Computed values

- tetragonal dicobalt boride [I4/mcm], dilute Ca_Co center: r²SCAN (remark: with a chemical potential of 0.0 eV for the replaced atom) impurity solution energy relative to its pure element 3.66 eV
- a-Al2Mg2O5/GaN interface: r2SCAN with hybrid band edges (remark: a learned potential made the glass; this method failed a lab check: barrier for electrons) band offset CBM(Al2Mg2O5) − CBM(GaN) 1.88 eV
- WMo2Te4Se2 [P3m1]: r2SCAN+rVV10 shifted to the HSE06 gap theoretical absorption onset relative to the band gap 0.88 eV, direct absorption onset at α = 10 μm⁻¹ 1.67 eV, α_dir(589 nm) 37 per μm, ideal PCE at 0.5 μm absorber thickness (direct transitions only) 6.7 %
- Co4Pd3Ni3 [P3m1], -2% uniaxial strain along [11-20]: HSE theoretical electronic band gap 0.0 eV
- trigonal Sr2TeI2 [P-3m1], +2% (0001) biaxial strain, out-of-plane dimension fixed: HSE06+D3 min. optical phonon freq. at Γ (imag. as negative) 40.83 cm^-1
- hexagonal calcium polonide [P63/mmc], temperature: 300: derived from AMSET without the carriers' screening of phonons (r2SCAN's bands fitted to HSE06's, with spin-orbit coupling), and from the phonons' Boltzmann equation (r2SCAN+rVV10) maximum n-type thermoelectric figure of merit at 900 K (κL scaled from 300 K) 0.78
- monoclinic Mo2P3 [C2/m]: r²SCAN volume 16 Å^3/atom
- CaAgTeI [R-3m]: rVV10 effective mass of electrons 0.24 m₀